Computed values

[r²SCAN] Hf₃Mo₂Pd (Cmmm), (010) slab, 20.6 Å film: work function = 4.48 eV
[r²SCAN] ZrNbSn (I4/mmm), (001) slab: work function = 3.59 eV
[HSE] MnFe₃PtNi₃ (Imm2), (010) slab, 9.0 Å film: work function = 4.23 eV
[r²SCAN] WAl₄ (Cm), (001) slab, top layer 2 Al, then Al: work function = 4.11 eV
[r²SCAN] Sc₂Pt₂Ga, thin (100)-oriented layer, about 8 Å thick (on the ordered crystal's own axes), with Al for the outermost Ga: work function = 4.24 eV
[r²SCAN] Ba₃Au₄In₄ (Immm), (100) slab, top layer Ba₃Au₄In₄, then Ba₃Au₄In₄: work function = 3.30 eV
[r²SCAN] NaCuSi (Pnma), (010) slab: work function = 3.36 eV
[r²SCAN+SOC] HfTi₂Al₄ (I4/mmm), (101) slab, 12.4 Å film: work function = 4.49 eV
[r²SCAN] Cu₂CdSnSe₃S (Cm), (010) slab, top layer CdSnSeS, then Cu₂Se₂: work function = 5.17 eV
[r²SCAN] Hf₂CuGe₄ (Cmcm), (171) slab: work function = 4.50 eV
[r²SCAN] SrAu3In3 (Pmmn), (012) surface: work function = 4.03 eV
[r²SCAN] Ba₃Ru₂IrO₉ (R-3m), (0001) slab, top layer 3 O, then Ba: work function = 3.75 eV
[r²SCAN] LiFe6Ge4 (R-3m), (02-21) surface: work function = 4.50 eV
[r²SCAN] ZrTiZn₂ (P4/mmm), (114) slab: work function = 3.94 eV
[r²SCAN] B33 HfNi (Cmcm), (010) surface, ending in Hf over Ni: work function = 3.97 eV
[r²SCAN] CaCuP (P6₃/mmc), (10-11) slab, top layer Ca, then Cu: work function = 2.64 eV
[r²SCAN] Ta₆ReAu (Pm-3), (201) slab: work function = 4.36 eV
[r²SCAN] Sc3NiC4 (Immm), (112) surface, ending in C over Sc: work function = 3.38 eV
[HSE12s] ZrTi₂Nb₆ (C2/m), (010) slab, 9.2 Å film: work function = 4.44 eV
[r²SCAN+SOC] MgLaRhGe₂ (I-4m2), (100) slab, 8.3 Å film: work function = 3.32 eV
[r²SCAN] Hf₄TaN₄ (I4/m), (100) slab, 14.0 Å film: work function = 2.74 eV
[r²SCAN] VCo2B4 (Immm), (141) surface, no spin: work function = 4.80 eV
[GGA-PBEsol] MgHg₂ (I4/mmm), (211) slab: work function = 4.10 eV
[r²SCAN] SrAg₂ (Imma), (101) slab, top layer Sr, then 2 Ag: work function = 2.24 eV
[r²SCAN] GdHg₅ (Cmmm), (001) slab: work function = 3.54 eV
[r²SCAN] Ti₃S (Cmcm), (112) slab: work function = 3.76 eV
[r²SCAN] Ti3PdAl4 (P4/mmm), (110) surface: work function = 4.31 eV
[r²SCAN] VTe4 (P4/nbm), sheet, 1 layer: work function = 5.06 eV
[r²SCAN] NdVGe₃ (P6₃/mmc), (11-20) slab: work function = 4.44 eV
[r²SCAN] Sc₆Sn₂O (P-3m1), (10-10) slab: work function = 3.80 eV
[r²SCAN+rVV10] LiEuSb (Pnma), (101) slab, top layer Li, then Sb: work function = 3.52 eV
[r²SCAN] Ti₃ZnN (Cmcm), (011) slab: work function = 3.81 eV